{"compound": "SnGeSi4C4", "space_group": "Cm", "method": "PBEsol", "volume of the unit cell (20 atoms) [Å³]": 260.3}
{"compound": "Ba9As2Se6", "space_group": "Cmcm", "method": "r2SCANh", "volume of the unit cell (68 atoms) [Å³]": 2600, "volume per atom [Å³]": 38.23}
{"compound": "Ba2Y2Si2O", "space_group": "I4/mmm", "method": "r²SCAN", "volume of the unit cell (14 atoms) [Å³]": 383.1}
{"compound": "Ti13Rh8Al9", "space_group": "R3m", "method": "r²SCAN", "volume of the unit cell (hexagonal axes, 90 atoms) [Å³]": 1387}
{"compound": "Fe5Co4Ni", "space_group": "Cmmm", "method": "EAM (force field)", "volume of the unit cell (20 atoms) [Å³]": 228.0, "volume per atom [Å³]": 11.40}
{"compound": "ReAl", "space_group": "P4/nmm", "method": "PBE", "volume of the unit cell (Z = 2) [Å³]": 57.52, "volume per atom [Å³]": 14.38}
{"compound": "Sr3AsP", "space_group": "P3m1", "method": "r²SCAN", "remark": "doubtful: it relaxed to a cell whose proportions differ from the given one's by over 8%", "volume of the unit cell [Å³]": 163.3, "number of atoms in the cell": 5}
{"compound": "cubic perovskite CsCdF3", "space_group": "Pm-3m", "method": "PBEsol", "volume of the unit cell (Z = 1) [Å³]": 89.40, "volume per atom [Å³]": 17.88}
{"compound": "TiCoNi2Al2", "space_group": "Cmmm", "method": "EAM (force field)", "volume of the unit cell (Z = 2) [Å³]": 164.8}
{"compound": "Sc2GeSe4", "space_group": "R-3m", "method": "r2SCAN+D3(BJ)", "volume of the unit cell (hexagonal axes, Z = 3) [Å³]": 535.5, "volume per atom [Å³]": 25.50}
{"compound": "Ni3Tl2Se2", "space_group": "R-3m", "method": "PBEsol", "volume of the unit cell (hexagonal axes) [Å³]": 367.4, "number of formula units Z": 3}
{"compound": "FeCo4Zn3", "space_group": "P4/mmm", "method": "HSE12s", "remark": "doubtful", "volume of the unit cell (8 atoms) [Å³]": 107.7}
{"compound": "Pb2SnTiO6", "space_group": "P4/mmm", "method": "PBE", "volume of the unit cell [Å³]": 132.5, "number of formula units Z": 1}
{"compound": "Cu3Al2W2O12", "space_group": "Pn-3", "method": "r2SCAN+U", "volume of the unit cell (38 atoms) [Å³]": 383.0}
{"compound": "PHF2", "space_group": "P212121", "method": "rev-vdW-DF2", "volume of the unit cell (Z = 4) [Å³]": 214.2, "volume per atom [Å³]": 13.38}
{"compound": "Mg5ZnS2Se2Te2", "space_group": "P1", "method": "PBEsol", "volume of the unit cell (Z = 1) [Å³]": 315.0, "volume per atom [Å³]": 26.25}